Crystal	Symmetry	Method	Result
Co4 Rh1 Ta1	No. 216	DFT-HSE06	unit cell volume (24 atoms) 307.2 Å³
MgScZnPt	P4mm	DFT-PBEsol	unit-cell volume 68.57 Å³; number of formula units Z 1